Simulation summary

- Ca2AlTiSi2O9F (P-1): r²SCAN with spin–orbit coupling spin-splitting energy ΔE (VB) 0.00 meV, valence-band spin-splitting coefficient α 0.00 eV Å, conduction band spin-splitting energy 0.00 meV, spin-splitting strength α in the conduction band 0.00 eV Å
- Na2Ca3PbO6 (C2/m): r²SCAN with spin–orbit coupling spin-splitting energy ΔE (VB) 0.00 meV, valence-band spin-splitting coefficient α 0.00 eV Å, conduction band spin-splitting energy 0.00 meV, spin-splitting strength α in the conduction band 0.00 eV Å
- C14H11ClF3N (P-1): r²SCAN with spin–orbit coupling spin-splitting energy ΔE (VB) 0.00 meV, valence-band spin-splitting coefficient α 0.00 eV Å, conduction band spin-splitting energy 0.00 meV, spin-splitting strength α in the conduction band 0.00 eV Å
- K3Na2InO4 (P21/c): r²SCAN with spin–orbit coupling spin-splitting energy ΔE (VB) 0.00 meV, valence-band spin-splitting coefficient α 0.00 eV Å, conduction band spin-splitting energy 0.00 meV, spin-splitting strength α in the conduction band 0.00 eV Å